Q: What does r2SCAN give for V4SnO12 in No. 2?
A: The volume of the conventional unit cell (17 atoms) is 229.7 Å³.

Task: estimate the r2SCAN result for SiSSe in No. 9.
Answer: volume of the conventional unit cell (12 atoms) 293.6 Å³

Q: What does PET-OMat-S (machine-learned potential) give for Hf2Sr3S7 in No. 139?
A: The volume of the conventional unit cell is 608.2 Å³ and the number of atoms in the cell is 24.

Task: estimate the PBE+U result for Zn2Mn4Cs2O7 in No. 136.
Answer: volume of the conventional unit cell 468.9 Å³ and number of atoms in the cell 30

Q: What does r2SCAN give for SrF2 in No. 189?
A: The volume of the conventional unit cell (9 atoms) is 130.9 Å³ and the volume per atom is 14.54 Å³.

Task: estimate the r2SCAN result for Pd3MgB in No. 221.
Answer: volume of the conventional unit cell 71.80 Å³, number of atoms in the cell 5 and volume per atom 14.36 Å³

Q: What does PBEsol give for HfGeO4 in I-4m2?
A: The volume of the conventional unit cell is 147.4 Å³ and the number of formula units Z is 2.

Q: What does PBEsol give for Al2GaAs3 in No. 156?
A: The volume of the conventional unit cell is 137.1 Å³ and the number of formula units Z is 1.